## FeSi-type RuSi [P213]
PET-OMAD-S (machine-learned potential) results
remark: without LO-TO splitting
highest-frequency Γ mode without LO–TO splitting: 434 cm⁻¹

## InAgGeSe4 [I-4, tetragonal]
r²SCAN results
remark: without LO-TO splitting
highest-frequency Γ mode without LO–TO splitting: 273 cm⁻¹

## Cu2TlSe2 [I4/mmm, tetragonal]
PET-OMAD-S (machine-learned potential) results
remark: without LO-TO splitting
highest-frequency Γ mode without LO–TO splitting: 195 cm⁻¹

## rock-salt TlCl [Fm-3m, cubic]
PET-OMAD-S (machine-learned potential) results
remark: without LO-TO splitting
highest-frequency Γ mode without LO–TO splitting: 79 cm⁻¹
experiment: TlCl (Pm-3m): zone-centre TO phonon 63.7 cm⁻¹ (table mostly at 300 K)

## MoPt2-type Pt2V
PBEsol results
remark: without LO-TO splitting
highest-frequency Γ mode without LO–TO splitting: 234 cm⁻¹

## Bi2SrTe4 [R-3m, rhombohedral]
r2SCAN+rVV10 results
remark: without LO-TO splitting
highest-frequency Γ mode without LO–TO splitting: 149 cm⁻¹

## KBrO3 [R3m, rhombohedral]
PBEsol results
remark: without LO-TO splitting
highest-frequency Γ mode without LO–TO splitting: 770 cm⁻¹

## GaBP2 [P-4m2]
SevenNet-l3i5 (machine-learned potential) results
remark: without LO-TO splitting
highest-frequency Γ mode without LO–TO splitting: 682 cm⁻¹

## ScMg4 [I4/m]
PBEsol results
remark: without LO-TO splitting
highest-frequency Γ mode without LO–TO splitting: 260 cm⁻¹

## CuInGeS4 [I-4]
r2SCAN+rVV10 results
remark: without LO-TO splitting
highest-frequency Γ mode without LO–TO splitting: 376 cm⁻¹

## ZrTe2, nanosheet
PET-OMAD-S (machine-learned potential) results
remark: without LO-TO splitting
highest-frequency Γ mode without LO–TO splitting: 224 cm⁻¹

## langbeinite-type W3Mg2Cs2O12
r²SCAN results
remark: without LO-TO splitting
highest-frequency Γ mode without LO–TO splitting: 988 cm⁻¹

## ordered AlSe0.5S0.5 [R3m, rhombohedral]
LDA results
remark: without LO-TO splitting
highest-frequency Γ mode without LO–TO splitting: 481 cm⁻¹

## Bi3LiO4Br2 [Amm2, orthorhombic]
r²SCAN results
remark: without LO-TO splitting
highest-frequency Γ mode without LO–TO splitting: 552 cm⁻¹

## TlYS2 [R-3m]
PBEsol results
remark: without LO-TO splitting
highest-frequency Γ mode without LO–TO splitting: 266 cm⁻¹

## CsCl-type AgMg
optB86b-vdW results
remark: without LO-TO splitting
highest-frequency Γ mode without LO–TO splitting: 205 cm⁻¹

## AuCuAl [F-43m]
LDA results
remark: without LO-TO splitting
highest-frequency Γ mode without LO–TO splitting: 253 cm⁻¹

## TiAlCu2 [P4mm]
PBEsol results
remark: without LO-TO splitting
highest-frequency Γ mode without LO–TO splitting: 310 cm⁻¹

## HgCd3S2Se2 [P3m1], +3% biaxial strain in the (0001) plane, other dimensions held
Stillinger-Weber (force field) results
remark: without LO-TO splitting
highest-frequency Γ mode without LO–TO splitting: 339 cm⁻¹

## AlB2N2P [P3m1]
PET-OMat-S (machine-learned potential) results
remark: without LO-TO splitting
highest-frequency Γ mode without LO–TO splitting: 1040 cm⁻¹

## Ge3C [P-4m2]
PBE results
remark: without LO-TO splitting
highest-frequency Γ mode without LO–TO splitting: 540 cm⁻¹

## ordered AlAs0.5Sb0.5 [P-4m2, tetragonal]
PBE+D3(BJ) results
remark: without LO-TO splitting
highest-frequency Γ mode without LO–TO splitting: 360 cm⁻¹

## VCu3Te2S2 [Cmm2, orthorhombic]
r²SCAN results
remark: without LO-TO splitting
highest-frequency Γ mode without LO–TO splitting: 433 cm⁻¹

## HfSiC2 [P3m1], at 2 GPa
PBEsol results
remark: without LO-TO splitting
highest-frequency Γ mode without LO–TO splitting: 792 cm⁻¹

## L12 Pd3Ti, using the TiZn3 cell parameters
r²SCAN results
remark: without LO-TO splitting
highest-frequency Γ mode without LO–TO splitting: 221 cm⁻¹

## AlNbC2 [P-6m2]
PBEsol results
remark: without LO-TO splitting
highest-frequency Γ mode without LO–TO splitting: 594 cm⁻¹

## fluorite-type CoSi2 [Fm-3m, cubic], +1.5% [001] uniaxial strain, lateral dimensions fixed
PET-MAD-S 1.6 (machine-learned potential) results
remark: without LO-TO splitting
highest-frequency Γ mode without LO–TO splitting: 302 cm⁻¹

## Pb3La [Pm-3m, cubic]
PET-OMAD-S (machine-learned potential) results
remark: without LO-TO splitting
highest-frequency Γ mode without LO–TO splitting: 103 cm⁻¹

## MoTi2CN2 [P3m1, trigonal]
PET-OMat-S (machine-learned potential) results
remark: without LO-TO splitting
highest-frequency Γ mode without LO–TO splitting: 644 cm⁻¹

## In2Mg3 [R-3m, rhombohedral]
PET-OMAD-S (machine-learned potential) results
remark: without LO-TO splitting
highest-frequency Γ mode without LO–TO splitting: 217 cm⁻¹

## MgCd2S3 [I-4m2, tetragonal]
PBEsol results
remark: without LO-TO splitting
highest-frequency Γ mode without LO–TO splitting: 347 cm⁻¹

## LuRh3B [Pm-3m]
PET-OMAD-S (machine-learned potential) results
remark: without LO-TO splitting
highest-frequency Γ mode without LO–TO splitting: 518 cm⁻¹